DFT results

With SevenNet-0 (machine-learned potential), we obtain for InSbO3 in R3m (at 1.5 GPa) a mean atomic volume of 16 Å³/atom. With r2SCAN, we obtain for antiperovskite CInLa3 (remark: metallic, and in good metals electrons carry most of the heat) a B/G of 1.51, a longitudinal wave speed c_L of 4.22 km/s, a transverse acoustic velocity of 2.50 km/s, an average acoustic velocity of 2.77 km/s, a Debye temperature of 269 K and a κ_L,min of 0.54 W/m·K.